{"compound": "Ti2Sn", "space_group": "P63/mmc", "method": "PET-OMAD-S (machine-learned potential)", "lowest optical-branch frequency at the BZ center (negative for an imaginary mode) [1/cm]": 51.87, "mean coefficient of linear thermal expansion at room temperature [×10⁻⁶ K⁻¹]": 13.24, "α_⊥c(300 K) [×10⁻⁶ K⁻¹]": 11.26, "linear thermal expansion coefficient parallel to the c axis at room temperature [×10⁻⁶ K⁻¹]": 17.21, "Grüneisen parameter at room temperature": 2.067, "C_p at room temperature [J/(mol K)]": 71.49}
{"compound": "trigonal MoVC2 (molybdenum vanadium carbide)", "space_group": "P-3m1", "method": "GGA-PBEsol", "entropy S at T = 298.15 K [J/(mol K)]": 64.88}
{"compound": "ThAu2Si2", "space_group": "I4/mmm", "system": "element: Au", "method": "PBEsol, harmonic", "ω_upper/ω_lower for the first phonon band gap (PBEsol, 1 if none)": 1.65, "E_ZPE from PBEsol phonons [meV atom⁻¹]": 29.8, "vibrational contribution to the entropy at T = 298 K from DFT-PBEsol [J/(mol K)]": 196.0, "PBEsol gold phonon band center [1/cm]": 76, "Au-sublattice mean force constant with the PBEsol functional [N/m]": 90, "DFT-PBEsol per-axis ⟨u²⟩^(1/2) of Au at T = 0 K [angstrom]": 0.0368}
{"compound": "tetragonal GdY(PO4)2", "space_group": "I-4m2", "method": "r2SCAN, quasi-harmonic to first order, at constant pressure, with the electrons' part, if any", "heat capacity at constant pressure at room temperature (r2SCAN) [J/(mol K)]": 200}